Simulation summary

compound; space group; theory; result
Y2Sc2AlN5; R-3m; DFT-HSE06; "unit cell volume (hexagonal axes) 358.4 Å³; number of formula units Z 3"
BaNi4Sn2; I4/mcm; DFT-PBE; "unit cell volume 504.6 Å³; number of atoms in the cell 28"
OsO2F; C2221; DFT-r2SCAN; "unit cell volume 181.1 Å³; number of formula units Z 4"
KNa2LuF6; P21; DFT-r2SCAN; "unit cell volume 297.8 Å³; number of formula units Z 2"
BeCd3Te2Se2; Cmm2; LAK; unit cell volume (Z = 2) 479.2 Å³
La2CuAuZn4Sn2; Amm2; HISS; "unit cell volume 430.1 Å³; number of formula units Z 2; volume per atom 21.51 Å³"
ZrNbN2; Pmm2; PET-OMAD-S (machine-learned potential); "unit cell volume 45.26 Å³; number of formula units Z 1; volume per atom 11.32 Å³"
ZrNb2Mo; P4/mmm; DFT-r2SCAN; "unit cell volume 74.12 Å³; number of formula units Z 1"
Li2AlB; F-43m; DFT-PBE; unit cell volume (16 atoms) 171.4 Å³
Ba4CeMn3O12; R-3m; r2SCAN+U; unit cell volume (hexagonal axes, Z = 3) 842.4 Å³
MoRu2Ir2Al4; P3m1; PET-OMat-S (machine-learned potential); unit cell volume (9 atoms) 153.9 Å³
antifluorite lithium sulfide; -; PBE0; "unit cell volume 182.6 Å³; number of atoms in the cell 12; volume per atom 15.22 Å³"